Simulation summary

- IrF4 (Fdd2): OFR2 net magnetic moment 1.0 μB per formula unit
- Ni2PdBr6 (C2/m): r2SCAN+rVV10 net magnetic moment 0.00 μB per formula unit
- Cu2AgP2 (No. 63): r2SCAN+rVV10 net magnetic moment 0.00 μB per formula unit
- Mn2CoIn (No. 216): PBEsol+SOC (remark: not the ground state) net magnetic moment 7.93 μB per formula unit
- GeTeSe (No. 142): r2SCAN+rVV10 net magnetic moment 0.00 μB per formula unit
- Ho3ScS6 (No. 206): r2SCAN meta-GGA (remark: 4f moments left out) net magnetic moment 0.00 μB per formula unit
- LiZr4Se5 (No. 160): r2SCAN meta-GGA net magnetic moment 0.00 μB per formula unit
- L12-ordered CoPt3: vdW-DF2 net magnetic moment 2.95 μB per formula unit
- Rb5Na7Lu4F24 (P21): r2SCAN meta-GGA net magnetic moment 0.00 μB per formula unit
- MnGeO (No. 8): r2SCAN meta-GGA net magnetic moment 0.00 μB per formula unit
- Li2FeIO6 (R-3): r2SCAN+U net magnetic moment 0.00 μB per formula unit
- Rb2Cu2CrS4 (P42/mcm): r2SCAN meta-GGA net magnetic moment 2.00 μB per formula unit
- pilsenite (Bi4Te3): r2SCAN+D4 net magnetic moment 0.00 μB per formula unit
- TcSeS (F-43m): r2SCAN meta-GGA net magnetic moment 0.00 μB per formula unit
- L21 MnRh2Ge: optB86b-vdW net magnetic moment 4.65 μB per formula unit
- Sr2TaP2 (No. 129): r2SCAN meta-GGA net magnetic moment 0.00 μB per formula unit